Simulation summary

At the r²SCAN level, Ce₂Ni₃BeSi₄ [P-4m2] shows a mean Bader charge (Ce) of 1.50 e, a mean Bader charge (Ni) of -0.82 e, a mean Bader charge (Be) of 1.37 e and a mean Bader charge (Si) of -0.48 e. At the r²SCAN+rVV10 level, RbBS₂ [R-3c] shows a shear modulus of 5.2 GPa, a Young's modulus of 14.2 GPa, a Poisson ratio of 0.38, a density of 2.51 g/cm³, a hydrostatic bulk modulus of 17.6 GPa and a universal anisotropy index of 2.4. According to r²SCAN+rVV10, La₂AgInSe₅ [Pnma] has a hole mass (along b) of 1.3 m_e, a hole mass (along c) of 1.8 m_e and a hole mass (along a) of 2.1 m_e. At the r²SCAN level, Li₃SrMnN₃ [R-3] (for T = 300 K) shows a frequency below which heat is carried in 100 nm grains (50%) of 75 cm-1 and a frequency below which heat is carried in 100 nm grains (90%) of 212 cm-1. According to GGA-PBEsol, Zr₄CN₂O [P2/m] (remark: doubtful: two programs disagree under PBEsol) has a formation energy of -1.90 eV per atom. At the r²SCAN+rVV10 level, C₂₆H₂₄Cl₂N₈NiO₁₀S₂ [P-1] shows a nearest neighbours (O–H) of 0.98 Å, a nearest neighbours (C–H) of 1.08 Å, a nearest neighbours (C–N) of 1.31 Å, a nearest neighbours (O–Cl) of 1.44 Å, a nearest neighbours (C–S) of 1.71 Å and a nearest neighbours (Ni–O) of 2.06 Å. According to r²SCAN, ZrVB3 [Cmcm] has a reflectance (450 nm) of 50 %, a reflectance (550 nm) of 49 %, a reflectance (633 nm) of 53 % and a reflectance (650 nm) of 53 %. According to r²SCAN, Rh5PtZn6 [Cmmm] has an absorption of a small sphere in water (400 to 700 nm) of 19 μm²/μm³ and an absorption of a small sphere in water (700 to 1350 nm) of 7.3 μm²/μm³. According to r²SCAN+rVV10, FrCuPaS3 [Cmcm] has a nearest neighbours (Cu–S) of 2.31 Å, a nearest neighbours (Pa–S) of 2.72 Å and a nearest neighbours (Fr–S) of 3.56 Å. According to HSE06 with spin–orbit coupling, holes in hexagonal ZnIn2S4 [P-3m1] has a Seebeck coefficient at 900 K (doping 1e+18 per cm³) of 301 μV/K, a Seebeck coefficient at 900 K (doping 1e+19 per cm³) of 550 μV/K, a Seebeck coefficient at 900 K (doping 1e+20 per cm³) of 358 μV/K and a Seebeck coefficient at 900 K (doping 1e+21 per cm³) of 159 μV/K. At the r²SCAN+rVV10 level, CsGdTeSe [P6₃mc] shows an electron effective mass of 0.58 electron masses. At the r²SCAN+rVV10 shifted to the HSE06 gap level, KCdPuBr6 [P-31c] shows a refractive index at 589 nm (across c) of 1.77 and a refractive index at 589 nm (along c) of 1.74. According to r²SCAN, CdZn3W4O16 [P2] (+1% biaxial strain in the (100) plane) has a lowest optical phonon at the zone centre (negative if imaginary) of 65.71 cm⁻¹, a mean electronic relative permittivity of 4.768 and a long-wavelength refractive index (mean over directions) of 2.184. At the r²SCAN+SOC level, Hf₃VC₄ [I4/mmm] shows a volume of 11.6 Å³ per atom. At the r²SCAN+U+rVV10 level, RbLiCoBr₄ [P2₁/m] shows an energy above hull of 40 meV/atom and a density of 3.75 g/cm³. At the r²SCAN level, WCrRhIr [Pmmm] shows an interband ε2 (0.5 eV) of 36, an interband ε2 (0.75 eV) of 49, an interband ε2 (1 eV) of 63, an interband ε2 (1.25 eV) of 55, an interband ε2 (1.5 eV) of 51 and an interband ε2 (2 eV) of 40.